DFT results

r2SCAN meta-GGA predicts that Co5MnS8 (F-43m) has a cell volume V of 870.2 Å³, a number of formula units Z of 4 and a volume per atom of 15.54 Å³.
SevenNet-0 (machine-learned potential) gives CaPbS2 (R-3m) a cell volume V (hexagonal axes, 12 atoms) of 304.5 Å³.
DFT (PBEsol) predicts that trigonal ZrTiWN₃ (P3m1, no. 156) has a cell volume V of 61.75 Å³ and a number of formula units Z of 1.
PET-MAD-S 1.6 (machine-learned potential) predicts that rhombohedral TiTa₂NbN₄ (R3m, no. 160) has a cell volume V (hexagonal axes) of 251.7 Å³ and a number of atoms in the cell of 24.